Simulation summary

DFT (r2SCAN) run on Au₄Zn₂AlSn in R3̄m, rhombohedral finished: optical absorption per unit volume of a small spherical particle in water between 400 and 700 nm = 11 μm²/μm³, optical absorption per unit volume of a small spherical particle in water between 700 and 1350 nm = 1.6 μm²/μm³
r2SCAN+rVV10 run on AgIn₃Bi in P2₁/m, monoclinic finished: optical absorption per unit volume of a small spherical particle in water between 400 and 700 nm = 7.3 μm²/μm³, optical absorption per unit volume of a small spherical particle in water between 700 and 1350 nm = 2.1 μm²/μm³